Calculated properties

Formula; Space group; Theory; Net moment [μB/formula unit]
PdSb2O6; P-31m, No. 162; r2SCAN meta-GGA; 0.00